DFT results

r2SCAN+rVV10 predicts that ordered Ti1.5Zr1.5Au [R32] has a unit cell volume (hexagonal axes, 24 atoms) of 444.2 Å³.
DFT-PBEsol predicts that Al2CeGe2 [P-3m1] has a volume of the unit cell of 105.5 Å³, a number of formula units Z of 1 and a volume per atom of 21.10 Å³.
DFT-PBEsol predicts that FSY [Pnma] has a volume of the conventional unit cell (12 atoms) of 239.9 Å³.
r2SCAN+rVV10 gives GePbSnTe3 [Cm] a unit-cell volume of 373.2 Å³ and a number of formula units Z of 2.
DFT-PBEsol gives I6LiSbTl2 [Fm-3m] a unit cell volume (Z = 4) of 1539 Å³.
DFT-PBEsol gives GaNiTa [P-62m] a unit-cell volume (Z = 3) of 125.0 Å³ and a volume per atom of 13.89 Å³.
DFT-r2SCAN predicts that fluorite-type Ga2Pt [Fm-3m] has a unit-cell volume (12 atoms) of 209.1 Å³ and a volume per atom of 17.43 Å³.
r2SCAN+rVV10 gives Br4IRb5 [Immm] a cell volume V of 836.8 Å³ and a number of formula units Z of 2.
rigid-ion Morse (force field) gives MgZn3Sn2O8 [Pm] a conventional cell volume of 159.2 Å³ and a number of atoms in the cell of 14.
rev-vdW-DF2 gives PtSe3TaTe [Cm] a unit cell volume (12 atoms) of 281.4 Å³ and a volume per atom of 23.45 Å³.
r2SCAN+U gives La3Mn2NbO9 [P-3m1] a conventional cell volume of 201.8 Å³ and a number of atoms in the cell of 15.
DFT-PBEsol predicts that Bi2Sb2Se3Te3 [Pm] has a cell volume V of 291.1 Å³ and a number of formula units Z of 1.
SevenNet-0 (machine-learned potential) predicts that NiRu2Sc3 [P4/mmm] has a cell volume (6 atoms) of 98.54 Å³.
DFT-PBE gives Ba2HfO6Ti [Fm-3m] a cell volume V of 555.1 Å³ and a number of formula units Z of 4.
DFT-PBEsol gives W [Im-3m] a unit cell volume of 31.42 Å³ and a number of atoms in the cell of 2.
GFN1-xTB (tight binding) gives Nb [Fm-3m] a conventional cell volume of 76.72 Å³ and a number of atoms in the cell of 4.
r2SCAN+D3(BJ) gives S2Sb2Te [Cm] a conventional cell volume of 267.6 Å³ and a number of formula units Z of 2.
DFT-HSE06 gives PdSe5 [P2/m] a unit cell volume (Z = 1) of 132.6 Å³.
DFT-PBEsol gives Fe2PdRu [P4/mmm] (remark: not the ground state) a unit cell volume (4 atoms) of 52.15 Å³ and a volume per atom of 13.04 Å³.
DFT-PBE predicts that O4TiZr [P-4m2] has a conventional cell volume of 65.49 Å³ and a number of formula units Z of 1.
r2SCANh gives ordered Hf0.5Ti0.5O2 [Cmmm] a unit cell volume of 136.7 Å³ and a number of atoms in the cell of 12.
DFT-r2SCAN gives AlCaCu2 [R-3m] a unit cell volume (hexagonal axes, 12 atoms) of 231.2 Å³.
DFT-r2SCAN predicts that AlKMo2O8 [P-3m1] has a unit-cell volume (12 atoms) of 187.6 Å³ and a volume per atom of 15.63 Å³.
DFT-PBEsol predicts that L12 ScPt3 [Pm-3m] has a cell volume (4 atoms) of 61.72 Å³.